First-principles data

When BiGaGeO$_{5}$ (C2/c, #15) is calculated with r²SCAN (remark: has imaginary modes), the wavenumber of the most imaginary phonon mode is -45 1/cm, the highest lattice vibrational frequency is 813 1/cm and the zone-center wavenumber ν$_{LO}$ of the highest longitudinal mode is 808 1/cm.
When MgW4O12 (P-42m) is calculated with r²SCAN+U (remark: has imaginary modes), the wavenumber of the most imaginary phonon mode is -163 1/cm.
We ran r²SCAN on barium indium niobate (P4/mmm, #123) (remark: has imaginary modes) and found that its wavenumber of the most imaginary phonon mode is -233 1/cm, its highest lattice vibrational frequency is 792 1/cm and its zone-center wavenumber ν$_{LO}$ of the highest longitudinal mode is 751 1/cm.
When cubic struvite analogue CsMgAsO$_{4}$·6H$_{2}$O is calculated with r²SCAN (remark: has imaginary modes), the wavenumber of the most imaginary phonon mode is -62 1/cm and the highest lattice vibrational frequency is 3361 1/cm.